Simulation summary

hexagonal LuCuGe (P6_3/mmc) was studied in GGA-PBEsol, where its softest optical mode frequency at q = 0 (negative if unstable) equals -95.44 1/cm.
Within GGA-PBEsol, orthorhombic W2Nb2CN3 (Amm2) is found to have a softest optical mode frequency at q = 0 (negative if unstable) of 177.4 1/cm, a λ_e-ph of 0.291 and an electron mean free path λ (300 K) of 11.54 nm.
trigonal MgTe (P3m1) was studied in r²SCAN, where its softest optical mode frequency at q = 0 (negative if unstable) equals 23.95 1/cm, its relative permittivity ε_r (electronic contribution, averaged over directions) equals 4.953, its zero-frequency electronic refractive index (directional average) equals 2.226 and its linear birefringence (e-ray index minus o-ray index) equals 0.014.
Within PET-MAD-S 1.6 (machine-learned potential), monoclinic Cu2GeS3 (+1.6% [001] uniaxial strain, lateral dimensions fixed) is found to have a softest optical mode frequency at q = 0 (negative if unstable) of 63.89 1/cm.
rhombohedral Ta2GaGe (R3m) was studied in rev-vdW-DF2, where its softest optical mode frequency at q = 0 (negative if unstable) equals 41.43 1/cm.
rhombohedral ZrGe3Si2N8 (R-3m) was studied in PET-OMat-S (machine-learned potential), where its softest optical mode frequency at q = 0 (negative if unstable) equals 82.50 1/cm, its direction-averaged lattice contribution to the thermal conductivity at 300 K equals 4.781 W/m-K, its κ_lat ⊥ c at 300 K equals 3.726 W/m-K, its c-axis phonon thermal conductivity κ_ph at T = 300 K equals 6.892 W/m-K and its average lattice thermal conductivity of the isotopically pure crystal at 300 K equals 4.869 W/m-K.
TaSe2 (R-3m) (+1.12% shear strain between [1-100] and [11-20]) was studied in rVV10, where its softest optical mode frequency at q = 0 (negative if unstable) equals 134.9 1/cm.
Cd4ZnTe5 (I-4m2) was studied in PET-OMat-S+D3(BJ) (machine-learned potential), where its softest optical mode frequency at q = 0 (negative if unstable) equals 27.30 1/cm.